First-principles data

Within DFT (r2SCAN), Ni3Zn2In (P4/mmm) is found to have a cell volume V (Z = 1) of 76.50 Å³.
TiRhAs (F-43m) was studied in DFT-LDA, where its cell volume V (12 atoms) equals 193.9 Å³.
Within r²SCAN+rVV10, CaI3(SCN) (P21) is found to have a cell volume V (14 atoms) of 453.7 Å³.
Within r²SCAN+SOC, PbO (P42/mnm) is found to have a cell volume V (8 atoms) of 154.3 Å³ and a volume per atom of 19.28 Å³.
Within DFT (PBEsol), Be4Si2O7(OH)2 (Cmc21) is found to have a cell volume V of 604.5 Å³ and a number of formula units Z of 4.
Au5Sn (Cmmm) was studied in DFT (r2SCAN), where its cell volume V (12 atoms) equals 221.5 Å³ and its volume per atom equals 18.46 Å³.
InAl2As2Sb (I-4m2) was studied in PET-OMAD-S+D3(BJ) (machine-learned potential), where its cell volume V equals 309.9 Å³ and its number of formula units Z equals 2.
Within WC, Cs2FBr (Fm-3m) is found to have a cell volume V (Z = 4) of 504.9 Å³.
Within DFT-LDA, PdPtSe2 (R3m) is found to have a cell volume V (hexagonal axes) of 223.7 Å³ and a number of formula units Z of 3.
Ga5P4Sb (R3m) was studied in DFT (r2SCAN), where its cell volume V (hexagonal axes) equals 655.0 Å³ and its number of formula units Z equals 3.
WCo3 (Pm-3m) was studied in DFT (r2SCAN), where its cell volume V equals 45.28 Å³ and its number of atoms in the cell equals 4.
Within DFT (PBEsol), Ag3In4 (I4/mmm) is found to have a cell volume V of 298.7 Å³ and a number of formula units Z of 2.
C16H18CdN12O2S2 (P-1) was studied in r²SCAN+rVV10, where its cell volume V (Z = 1) equals 530.4 Å³ and its volume per atom equals 10.40 Å³.
Within DFT (PBEsol), Na2PbO2 (P212121) is found to have a cell volume V of 333.6 Å³, a number of atoms in the cell of 20 and a volume per atom of 16.68 Å³.
Within PET-MAD-S 1.6 (machine-learned potential), PbZrN2 (I-42d) is found to have a cell volume V (Z = 4) of 292.2 Å³ and a volume per atom of 18.26 Å³.
Hf2SiGe (Pmn21) was studied in OFR2, where its cell volume V equals 137.9 Å³, its number of formula units Z equals 2 and its volume per atom equals 17.24 Å³.